Calculated properties

## trigonal GeP2O6F2 (P-3), on the lattice of SnP2O6F2
rev-vdW-DF2 results
remark: doubtful
orientationally averaged effective hole mass (harmonic average): 3.366 m0

## (2-1-14) trigonal Al2IrO6 surface (P-31c)
r²SCAN results
surface formation energy: 1.2 J m⁻²

## trigonal Ta3Fe7NiPt (P3m1)
r²SCAN results
slope of ln(magnetic moment) vs. ln(volume): 1.57
bulk modulus B: 183 GPa

## tetragonal RuPd2NiGe2 (P-4m2)
PBEsol results
lowest zone-center optical phonon frequency (negative if imaginary): 81.76 cm^-1